Calculated properties

delafossite AgRhO2 [R-3m]
functional: DFT (r2SCAN)
remark: without LO-TO splitting
top optical phonon: 616 cm⁻¹

FeTa$_{3}$N [Cmcm]
functional: DFT (r2SCAN)
states at Fermi level with spin-orbit coupling: 0.59 per eV per atom
cohesive energy with spin-orbit coupling: 7.00 eV/atom

SnRh$_{5}$B$_{2}$ [Immm]
functional: DFT (r2SCAN)
colour CIELAB (L*): 79
colour CIELAB (a*): 1
colour CIELAB (b*): 5
colour CIELAB (C*): 5

Y3Fe2Ni7 [R-3m]
functional: DFT (r2SCAN)
bulk modulus: 132 GPa

TcIn$_{31}$Te$_{16}$S$_{32}$ [P1]
functional: r2SCAN+rVV10
energy of formation: -0.6 eV per atom

SrMg2Sn4 [C2/c]
functional: DFT (r2SCAN)
plasma frequency: 3.08 eV
rms Fermi velocity: 4.97 ×10⁵ m/s
resistivity times mean free path: 28.3 ×10⁻¹⁶ Ω m²
lowest plasma frequency: 2.50 eV
highest plasma frequency: 3.73 eV
resistivity times mean free path along best axis: 20.4 ×10⁻¹⁶ Ω m²

Hf2Sn3S4Se6 [P3m1], -0.75% biaxial strain in the (0001) plane
functional: rev-vdW-DF2
energy relative to the unstrained cell: 1.256 meV/atom
mean in-plane stress, positive in tension: -1.047 GPa

lithium bifluoride [R$\bar{3}$m]
functional: DFT (r2SCAN)
hole mass (in the ab plane): 4.2 m_e
hole mass (along c): 5.2 m_e

NiNbTi [Fmmm]
functional: DFT (r2SCAN)
resistivity times mean free path along worst axis: 18.1 ×10⁻¹⁶ Ω m²

ordered Mg$_{0.5}$Cd$_{0.5}$Te [R3m], hole carriers
functional: HSE06+SOC
highest power factor over relaxation time (with a coefficient of at least 100 microvolt per K, 300 K): 6.5 ×10¹⁰ W/(m K² s)

C$_{6}$H$_{6}$CdINO$_{3}$ [P$\bar{1}$]
functional: r2SCAN+rVV10
bulk modulus: 17 GPa

Cu$_{3}$BiCs$_{2}$F$_{12}$ [R$\bar{3}$m]
functional: DFT (r2SCAN)
magnetisation: 0.16 T
spin polarisation at Fermi level: -100 %